DFT results

MS-PBEl gives In3PBi2 (P4/mmm) a volume of the unit cell (6 atoms) of 155.4 Å³.